First-principles data

SnSi3Ge4 (P3m1) by DFT-PBE -> volume of the unit cell 190.4 Å³, number of formula units Z 1
hcp Sc (P63/mmc, No. 194) by DFT-PBE -> volume of the unit cell 49.27 Å³, number of atoms in the cell 2
monoclinic As1 Sc3 Te2 (C2/m, No. 12) by DFT-PBEsol -> volume of the unit cell 549.4 Å³, number of atoms in the cell 24
orthorhombic La1 Li1 Ni1 (Pnma, No. 62) by DFT (r2SCAN) -> volume of the unit cell 246.0 Å³, number of formula units Z 4, volume per atom 20.50 Å³
cubic O6 Sc1 Ti3 (I213, No. 199) by r²SCAN+U -> volume of the unit cell (Z = 8) 899.2 Å³, volume per atom 11.24 Å³
Tl2P2S6 (Immm) by DFT (r2SCAN) -> volume of the unit cell 512.0 Å³, number of formula units Z 2
rhombohedral Co3 Fe2 Ni3 (R-3m, No. 166) by EAM (force field) -> volume of the unit cell (hexagonal axes) 270.7 Å³, number of formula units Z 3
TaTiCo2 (P4/mmm) by DFT-PBEsol -> volume of the unit cell 52.94 Å³, number of atoms in the cell 4, volume per atom 13.23 Å³
tetragonal Li1 Na2 P1 S4 (I-42m, No. 121) by r²SCAN+rVV10 -> volume of the unit cell 309.8 Å³, number of atoms in the cell 16, volume per atom 19.36 Å³
LaCuMo2O6 (P4/mmm) by r²SCAN+D3(BJ) -> volume of the unit cell 121.0 Å³, number of atoms in the cell 10, volume per atom 12.10 Å³
tetragonal Au1 Ir1 V4 (P4/mmm, No. 123) by DFT (r2SCAN) -> volume of the unit cell (6 atoms) 84.73 Å³
GdScAl2 (P4/mmm) by DFT (r2SCAN) -> volume of the unit cell (4 atoms) 86.20 Å³, volume per atom 21.55 Å³
monoclinic Ba1 Hf4 Lu2 S12 (C2/m, No. 12) by r²SCAN+rVV10 -> volume of the unit cell 955.7 Å³, number of atoms in the cell 38
BaErFe4O7 (C2) by r²SCAN+U -> volume of the unit cell (Z = 2) 354.4 Å³, volume per atom 13.63 Å³
triclinic B7 Ga24 N32 Nb1 (P1, No. 1) by DFT (r2SCAN) -> volume of the unit cell (Z = 1) 674.6 Å³
hexagonal B1 C1 Re1 (P63mc, No. 186) by DFT-PBE -> volume of the unit cell (Z = 2) 52.33 Å³
orthorhombic Sc2 Ti1 Zn3 (Cmmm, No. 65) by MACE-MPA-0 (machine-learned potential) -> volume of the unit cell 208.2 Å³, number of formula units Z 2
tetragonal Ba1 La1 Sr8 Zn2 (I4/mmm, No. 139) by DFT (r2SCAN) -> volume of the unit cell (Z = 2) 1095 Å³
AgAlS2 (P-4m2) by DFT-PBEsol -> volume of the unit cell 82.69 Å³, number of formula units Z 1
monoclinic Hf1 O8 Si3 (C2, No. 5) by DFT-PBEsol -> volume of the unit cell 431.3 Å³, number of formula units Z 2
monoclinic Pt1 S4 Zr1 (C2/m, No. 12) by PET-OMat-S+D3(BJ) (machine-learned potential) -> volume of the unit cell (Z = 2) 241.7 Å³
trigonal C1 Si1 Ti1 V1 (P-3m1, No. 164) by hybrid DFT (HSE06) -> volume of the unit cell 94.20 Å³, number of formula units Z 2
rhombohedral Ir3 Sc4 (R-3m, No. 166) by DFT (r2SCAN) -> volume of the unit cell (hexagonal axes) 390.6 Å³, number of formula units Z 3
orthorhombic Ge1 O4 Ti1 (Cmmm, No. 65) by DFT-PBE -> volume of the unit cell 123.0 Å³, number of formula units Z 2
tetragonal Ga2 Li1 Sb1 Se2 (I-4m2, No. 119) by r²SCAN+rVV10 -> volume of the unit cell 298.0 Å³, number of formula units Z 2, volume per atom 24.83 Å³
BC8 C by LAK -> volume of the unit cell (16 atoms) 90.50 Å³
L11 PtAg (R-3m, No. 166) by MACE-MPA-0 (machine-learned potential) -> volume of the unit cell (hexagonal axes, 6 atoms) 98.43 Å³
Ta4Sb7Se17 (P3) by r²SCAN+D4 -> volume of the unit cell (28 atoms) 726.6 Å³, volume per atom 25.95 Å³
HfTiCu4In2 (P4/mmm) by HSEsol -> volume of the unit cell 121.3 Å³, number of formula units Z 1
cubic At1 Cu1 (F-43m, No. 216) by hybrid DFT (HSE06) -> volume of the unit cell (Z = 4) 250.9 Å³
orthorhombic Cu2 Ge1 Mg1 S2 Te2 (Fmm2, No. 42) by DFT-PBEsol -> volume of the unit cell (Z = 4) 732.4 Å³
monoclinic Co2 Hf3 Pd13 Sn2 (C2/m, No. 12) by DFT-PBEsol -> volume of the unit cell 607.6 Å³, number of formula units Z 2, volume per atom 15.19 Å³